Simulation summary

r2SCAN meta-GGA run on ScZr2Zn (#119) finished: unit cell volume (8 atoms) = 164.6 Å³, volume per atom = 20.57 Å³
r2SCAN meta-GGA run on Hf2Zn2GeSi (#12) finished: cell volume = 396.2 Å³, number of formula units Z = 4
PET-OMat-S (machine-learned potential) run on potassium hydrosulfide (#63) finished: unit cell volume (12 atoms) = 284.9 Å³, volume per atom = 23.74 Å³
GGA-PBE run on W3SeO12 (#47) finished: unit cell volume (Z = 1) = 215.0 Å³
r2SCAN+rVV10 run on SmSI (#166) finished: unit-cell volume (hexagonal axes, Z = 6) = 587.5 Å³
OFR2 run on OsGe2 (C2/m) finished: unit cell volume (Z = 4) = 186.5 Å³
PET-OMat-S (machine-learned potential) run on GdZn2Ge2 (#139) finished: cell volume V (Z = 2) = 193.5 Å³
HSE06 hybrid DFT run on ruthenium aluminide (#131) finished: conventional cell volume = 110.9 Å³, number of formula units Z = 4
r2SCAN meta-GGA run on Mg2Pd5Cd (#55) finished: unit-cell volume = 252.3 Å³, number of atoms in the cell = 16, volume per atom = 15.77 Å³
GGA-PBEsol run on RhPd4 (#166) finished: cell volume (hexagonal axes, Z = 3) = 214.9 Å³
PET-OMat-S (machine-learned potential) run on Mg3FeO4 (#65) (remark: not the ground state) finished: cell volume V = 158.1 Å³, number of formula units Z = 2, volume per atom = 9.881 Å³
GGA-PBEsol run on Ti3Ru3BP2 (#189) finished: unit cell volume (9 atoms) = 114.0 Å³
r2SCAN meta-GGA run on Sc3WN5 (#119) finished: unit cell volume = 225.5 Å³, number of atoms in the cell = 18, volume per atom = 12.53 Å³
r2SCAN+rVV10 run on CrFe3As3 (#11) finished: unit-cell volume (70 atoms) = 1044 Å³, volume per atom = 14.92 Å³
GAM run on KIrSe2 (#166) finished: volume of the conventional unit cell (hexagonal axes, Z = 3) = 289.1 Å³
GGA-PBEsol run on CeCo2Ge2 (#139) finished: cell volume (Z = 2) = 157.9 Å³, volume per atom = 15.79 Å³
GGA-PBEsol run on Y2Sc2AlInN6 (#10) finished: unit-cell volume = 145.4 Å³, number of formula units Z = 1
GGA-PBEsol run on Sr2Ir (#140) finished: cell volume = 345.1 Å³, number of atoms in the cell = 12
r2SCAN+D3(BJ) run on bismuth dioxide (#15) finished: cell volume V = 336.8 Å³, number of atoms in the cell = 24, volume per atom = 14.03 Å³
r2SCAN+rVV10 run on C8H5ClN2O2 (#14) finished: unit cell volume (72 atoms) = 754.6 Å³
GGA-PBE run on norsethite barium magnesium carbonate (#166) finished: unit cell volume (hexagonal axes) = 378.0 Å³, number of atoms in the cell = 30
r2SCAN+rVV10 run on Bi2Ge2S5 (P-3m1) finished: unit cell volume = 208.8 Å³, number of formula units Z = 1, volume per atom = 23.20 Å³
GGA-PBEsol run on Ti2AgAl3 (P3m1) finished: conventional cell volume (6 atoms) = 98.57 Å³
PET-OMAD-S (machine-learned potential) run on PtCu2 (#71) finished: volume of the conventional unit cell (6 atoms) = 75.87 Å³